Task: estimate the optB86b-vdW result for Sr2Co2GaGe in P4mm.
Answer: unit cell volume (6 atoms) 130.7 Å³